According to r2SCAN, Nb3CN2 in P-62m has an electrical resistivity at 300 K of 27.2 μΩ·cm.
At the PBEsol level, PdTi$_2$Si$_2$ in P4/mbm (remark: doubtful) shows an electrical resistivity at 300 K of 58.9 μΩ·cm.
According to r2SCAN, TiBC in P6$_3$/mmc has an electrical resistivity at 300 K of 25.6 μΩ·cm.
According to PBEsol, Ni$_2$CuSc$_3$ in P4/mmm has an electrical resistivity at 300 K of 13.6 μΩ·cm.
According to PBEsol, MoZrHfN$_2$ in R3m has an electrical resistivity at 300 K of 43.0 μΩ·cm.
At the r2SCAN level, Cu$_2$LaSrP$_2$ in P$\bar{3}$m1 (cell parameters taken from SrLaPt$_2$P$_2$) shows an electrical resistivity at 300 K of 77.9 μΩ·cm.
According to PBEsol + spin-orbit coupling, CoTa$_2$ in I4/mcm has an electrical resistivity at 300 K of 52.0 μΩ·cm.
At the r2SCAN level, C54 TiSi$_2$ in Fddd (uniaxially strained by +2.4% along [001]) shows an electrical resistivity at 300 K of 12.0 μΩ·cm. Experiment gives unstrained TiSi2 (C54, Fddd) a resistivity of 15 μΩ cm (approximate).
According to PBEsol, TiPtAuLi in I-4m2 (on the lattice of TiPtAuCu) (remark: doubtful) has an electrical resistivity at 300 K of 28.8 μΩ·cm.
At the r2SCAN level, AlCu$_4$Ca in Cmmm shows an electrical resistivity at 300 K of 8.4 μΩ·cm.
At the r2SCAN level, Zr$_5$Y$_3$O$_3$N$_4$ in R3m shows an electrical resistivity at 300 K of 66.2 μΩ·cm.
At the PBEsol level, ordered Fe$_3$Ge$_{0.5}$Si$_{0.5}$ in P4/mmm shows an electrical resistivity at 300 K of 29.0 μΩ·cm.
According to PBEsol, Sc2Rh3In2 in R-3m has an electrical resistivity at 300 K of 13.4 μΩ·cm.
According to PBEsol + spin-orbit coupling, InAuTi$_4$N$_2$ in P$\bar{6}$m2 has an electrical resistivity at 300 K of 42.0 μΩ·cm.